compound, symmetry, functional, D_calc [g/cc], ΔE vs. competing phases [meV per atom], energy of cohesion [eV/atom], DOS at E_F [per eV per atom]
NaPtGa2, Fm-3m, r2SCAN, 9.39, 134, 3.50, 0.25